Simulation summary

the study of doping limits (r2SCAN, against HSE06's band edges) predicts that BaGe4O9 [P321] has a CBM energy minus n-type Fermi-level pinning energy of 0.30 eV.
the study of doping limits (r2SCAN, against HSE06's band edges) predicts that BaNd2S4 [Pnma, no. 62] has a CBM energy minus n-type Fermi-level pinning energy of -0.69 eV and a p-type Fermi-level pinning energy above the valence-band maximum of 0.31 eV.
the study of doping limits (r2SCAN, against HSE06's band edges) predicts that BaTi2O5 [C2] has a CBM energy minus n-type Fermi-level pinning energy of -0.30 eV and a p-type Fermi-level pinning energy above the valence-band maximum of 1.43 eV.
the study of doping limits (r2SCAN, against HSE06's band edges) gives Cd4Al6O13 [Iba2, no. 45] a CBM energy minus n-type Fermi-level pinning energy of 1.00 eV and a p-type Fermi-level pinning energy above the valence-band maximum of 1.04 eV.